Simulation summary

Within r2SCAN with HSE06's shift, non-crystalline Se0.8In0.2 (remark: a learned potential made the glass) is found to have a RI at 1550 nm of 2.891.
Within r2SCAN with HSE06's shift, amorphous Ge39Sb20Te41 (remark: a learned potential made the glass) is found to have a RI at 1550 nm of 4.875.